DFT results

Ca2Pt4Zn3Al3 in P6/mmm by r²SCAN+rVV10 → principal EFG component V$_{zz}$ at Ca 4.78 10²¹ V/m², Ca quadrupolar asymmetry parameter η$_Q$ 0.00, ν$_{NQR}$ of the highest-frequency ⁴³Ca line 1.01 MHz, magnitude of the ⁴³Ca quadrupole coupling constant (QCC) 4.72 MHz